DFT-r2SCAN gives orthorhombic Ba<sub>2</sub>Sb<sub>2</sub>O<sub>5</sub> (space group Pnma, no. 62) a cell volume of 752.8 Å³, a number of atoms in the cell of 36 and a volume per atom of 20.91 Å³. PET-OMat-S (machine-learned potential) predicts that monoclinic Pb<sub>5</sub>SeTe<sub>4</sub> (space group C2/m, no. 12) has a cell volume of 686.8 Å³, a number of formula units Z of 2 and a volume per atom of 34.34 Å³. DFT-r2SCAN predicts that orthorhombic Zr<sub>2</sub>WVO<sub>8</sub> (space group Cmmm, no. 65) has a cell volume of 289.0 Å³ and a number of formula units Z of 2. DFT-HSE06 gives Ba3MgO4 (space group Pm-3m) a cell volume of 152.3 Å³ and a number of formula units Z of 1. DFT-PBEsol gives hexagonal Sc<sub>3</sub>Pd<sub>2</sub>Zn<sub>3</sub> (space group P-62m, no. 189) a cell volume of 140.4 Å³ and a number of atoms in the cell of 8. MACE-MPA-0 (machine-learned potential) gives Ti4Nb4Mo4CoCu3 (space group P-43m) a cell volume (16 atoms) of 246.8 Å³. SevenNet-l3i5 (machine-learned potential) gives TiW7 (space group P4/mmm) a cell volume of 129.3 Å³ and a number of formula units Z of 1. DFT-HSE06 predicts that tetragonal CuYTe<sub>2</sub> (space group I-42d, no. 122) has a cell volume (Z = 4) of 538.9 Å³. r²SCAN+rVV10 predicts that Ga2SbAs (space group I-42d) has a cell volume of 405.1 Å³ and a number of formula units Z of 4. DFT-r2SCAN predicts that hexagonal NbCoB (space group P-62m, no. 189) has a cell volume (9 atoms) of 98.91 Å³. DFT-r2SCAN gives triclinic KAuF<sub>5</sub> (space group P-1, no. 2) a cell volume of 230.7 Å³ and a number of atoms in the cell of 14. DFT-PBEsol predicts that Rb7KH2Cl2Br4 (space group Cm) has a cell volume of 1126 Å³ and a number of atoms in the cell of 32. vdW-DF3-opt1 gives rhombohedral Ba<sub>6</sub>MoWO<sub>12</sub> (space group R-3, no. 148) a cell volume (hexagonal axes) of 1092 Å³ and a number of formula units Z of 3. DFT-HSE06 gives monoclinic Pb<sub>2</sub>Zr<sub>3</sub>O<sub>8</sub> (space group C2/m, no. 12) a cell volume of 425.3 Å³ and a number of formula units Z of 2. CHGNet 0.3.0 (machine-learned potential) gives tetragonal lead(IV) oxide (PbO<sub>2</sub>) (space group P4<sub>2</sub>/mnm, no. 136) a cell volume (Z = 2) of 100.5 Å³. DFT-r2SCAN predicts that orthorhombic AuPO<sub>3</sub> (space group Pnna, no. 52) has a cell volume of 370.8 Å³, a number of formula units Z of 4 and a volume per atom of 18.54 Å³. SevenNet-0 (machine-learned potential) gives cubic Be<sub>3</sub>HgSe<sub>4</sub> (space group P-43m, no. 215) a cell volume (8 atoms) of 164.2 Å³. DFT-r2SCAN gives monoclinic Ba<sub>2</sub>Co<sub>5</sub>P<sub>4</sub> (space group C2/m, no. 12) a cell volume (Z = 2) of 365.9 Å³. rigid-ion Morse (force field) gives rhombohedral MgZnO<sub>2</sub> (space group R3m, no. 160) a cell volume (hexagonal axes) of 285.1 Å³ and a number of atoms in the cell of 24. GFN1-xTB (tight binding) predicts that orthorhombic InGa<sub>2</sub>P<sub>3</sub> (space group Imm2, no. 44) has a cell volume (12 atoms) of 280.6 Å³. r²SCANh predicts that Na3FeAs2 (space group Ibam) has a cell volume of 554.9 Å³, a number of atoms in the cell of 24 and a volume per atom of 23.12 Å³. optB88-vdW predicts that tetragonal Y<sub>2</sub>TiNbSi<sub>2</sub> (space group P-4m2, no. 115) has a cell volume of 123.6 Å³, a number of formula units Z of 1 and a volume per atom of 20.60 Å³. DFT-HSE06 predicts that Li7NbO6 (space group P1) has a cell volume of 124.3 Å³, a number of atoms in the cell of 14 and a volume per atom of 8.880 Å³. DFT-r2SCAN gives rhombohedral Cd<sub>3</sub>HgSe<sub>4</sub> (space group R-3m, no. 166) a cell volume (hexagonal axes) of 556.6 Å³, a number of formula units Z of 3 and a volume per atom of 23.19 Å³.